Crystal, Space group, Functional, Remark, Result
RuCo2Si6, P-3m1, PBE, -, cell volume V (9 atoms) 122.1 Å³
intermetallic CoGa3, No. 136, r2SCAN, -, unit cell volume (Z = 4) 244.5 Å³
Cu2Ni3SbO8, No. 166, PBEsol, -, "conventional cell volume (hexagonal axes, 42 atoms) 432.7 Å³"
ZrSi5N8, No. 216, PET-OMat-S (machine-learned potential), -, volume of the conventional unit cell 526.9 Å³; number of formula units Z 4
Tl2BaO4 (thallium barium oxide), No. 11, r²SCANh, -, unit-cell volume (Z = 2) 238.1 Å³
pyrite-type platinum dibismuthide, -, r²SCAN+rVV10, -, cell volume V (12 atoms) 305.4 Å³
VWSb4 (vanadium tungsten antimonide), No. 8, PBEsol, -, cell volume (12 atoms) 247.8 Å³
intermetallic LiVRhTl, No. 216, vdW-DF-C09, -, volume of the unit cell 241.5 Å³; number of atoms in the cell 16
manganese sulfide, No. 194, r²SCAN+rVV10, -, cell volume 67.12 Å³; number of atoms in the cell 4
CSi4, No. 74, PET-OMat-S (machine-learned potential), -, conventional cell volume (Z = 4) 318.9 Å³; volume per atom 15.95 Å³
CdAs2, I4122, PBEsol, -, unit cell volume 294.1 Å³; number of formula units Z 4
PbSn3Te2Se2, No. 65, MACE-MPA-0 (machine-learned potential), -, conventional cell volume 496.9 Å³; number of atoms in the cell 16; volume per atom 31.06 Å³
Ga4As3P, No. 215, GFN1-xTB (tight binding), -, conventional cell volume 189.1 Å³; number of formula units Z 1
Hf8Ge(CN2)3N10, No. 164, r²SCANh, -, cell volume V (Z = 1) 355.3 Å³
Sr3Li2Zn2Sb4 (strontium lithium zinc antimonide), No. 164, r2SCAN, -, volume of the unit cell (11 atoms) 304.6 Å³
BaMgSbH, P4/nmm, SOGGA, -, volume of the unit cell (8 atoms) 191.4 Å³; volume per atom 23.93 Å³
HfZrNi2Ge2 (hafnium zirconium nickel germanide), No. 31, SevenNet-0 (machine-learned potential), -, unit-cell volume 187.7 Å³; number of atoms in the cell 12
Ca6Sn2O (calcium tin oxide), No. 225, r²SCAN+rVV10, -, conventional cell volume 938.5 Å³; number of atoms in the cell 36
Pb3S2Se, No. 63, SevenNet-l3i5 (machine-learned potential), doubtful: it relaxed to a cell whose proportions differ from the given one's by over 8%, cell volume V (Z = 4) 807.2 Å³; volume per atom 33.63 Å³
intermetallic NaPdIn4, No. 51, r2SCAN, -, volume of the conventional unit cell (Z = 2) 280.1 Å³
LiCu3Al4O8 (lithium copper aluminum oxide), No. 5, rigid-ion Morse (force field), -, unit cell volume (32 atoms) 309.6 Å³
dicobalt boride, No. 140, "MACE-MPA-0 (a learned potential that was trained on PBE), at its own relaxed structure and not DFT's", -, conventional cell volume (12 atoms) 103.6 Å³
KS3Br, No. 160, SevenNet-l3i5 (machine-learned potential), -, "unit cell volume (hexagonal axes, Z = 3) 501.3 Å³"
scandium(III) telluride, No. 11, r²SCAN+rVV10, -, unit cell volume 1501 Å³; number of atoms in the cell 50
intermetallic Hf2Ir5Ga, No. 55, r2SCAN, -, volume of the unit cell (16 atoms) 246.4 Å³
LaHfP2 (lanthanum hafnium phosphide), No. 166, r2SCAN, -, "volume of the unit cell (hexagonal axes, 12 atoms) 264.6 Å³"
intermetallic LiMgLaPd2, No. 119, r2SCAN, -, unit cell volume (10 atoms) 204.4 Å³; volume per atom 20.44 Å³
Ba4In2N, I41/amd, r2SCAN, -, volume of the conventional unit cell 971.6 Å³; number of atoms in the cell 28
lanthanum, No. 229, PBEsol, -, unit-cell volume (2 atoms) 70.00 Å³
strontium zirconate, No. 160, PET-OMat-S+D3(BJ) (machine-learned potential), -, "unit-cell volume (hexagonal axes, 15 atoms) 215.0 Å³"
Sc4N2S3, No. 12, r2SCAN, -, unit cell volume (Z = 2) 313.9 Å³
RuTiCN, No. 38, PET-OMat-S (machine-learned potential), -, unit cell volume (Z = 4) 158.1 Å³